compound & symmetry & case & functional & result \\
\hline
CaPdSeO6 & P312 & at 600 K & r2SCAN meta-GGA & median vg of heat-carrying phonons along the direction of lowest κ 1.9 km/s; median relaxation time of heat-carrying phonons along the lowest-κ direction 6.5 ps \\
CoP2O6 & C2/c & at 300 K & r²SCAN+U & median vg of heat-carrying phonons along the κ_max direction 2.8 km/s; median phonon scattering time for heat-carrying modes in the direction of best heat conduction 2.1 ps \\
rhombohedral In2MgSe4 & R-3m, rhombohedral & at a temperature of 600 K & r²SCAN+rVV10 & median vg of heat-carrying phonons along the direction of lowest κ 1.3 km/s; median relaxation time of heat-carrying phonons along the lowest-κ direction 36 ps \\
rhombohedral BSeF & R3m, rhombohedral & at a temperature of 600 K & r²SCAN+rVV10 & median vg of heat-carrying phonons along the κ_max direction 3.1 km/s \\